Computed values

| Formula | Symmetry | Case | Method | Remark | CBM effective mass [m₀] |
|---|---|---|---|---|---|
| Sr5Bi2OTe | P4/mmm, no. 123 | at p = 4.5 GPa | GLLB-SC | - | 0.24 |
| Ca5Te4Se | Immm, no. 71 | - | r²SCAN+rVV10 | - | 0.39 |
| Ag4Au2TaNbS8 | P-4m2, no. 115 | - | DFT (r2SCAN) | - | 0.43 |
| C18H18Br2N2O2 | P-1, no. 2 | at p = 2 GPa | rVV10 | doubtful | 3.64 |
| K2CaAs2O7 | P21/c, no. 14 | - | DFT (r2SCAN) | - | 0.53 |
| Ga4AlAs5 | I-4, no. 82 | - | DFT (r2SCAN) | - | 0.07 |
| zircon-type dysprosium arsenate | - | - | DFT (r2SCAN) | - | 0.47 |
| Cs2TeN2 | R-3m, no. 166 | - | DFT-LDA | - | 0.87 |
| Ba3Rh2O9 | R-3c, no. 167 | - | DFT (r2SCAN) | - | 13.00 |
| C19H15NO4 | P-1 | - | r²SCAN+rVV10 | - | 4.10 |
| La4FeO8 | Cmmm | - | r²SCAN+U | - | 35.00 |
| BaPuTiO6 | P-31c, no. 163 | - | DFT (r2SCAN) | - | 15.00 |
| Al4ZrTi2O12 | R-3, no. 148 | under uniaxial strain of -1.5% in the [11-20] direction | DFT (r2SCAN) | doubtful | 2.65 |
| CuAgSbO3 | Pc | at 5 GPa | r²SCAN+D3(BJ) | - | 1.78 |
| C4H11NO2Te | Pmn21 | - | TASK | - | 1.20 |
| γ-H4NBr | - | - | HSE06+D3 | - | 0.35 |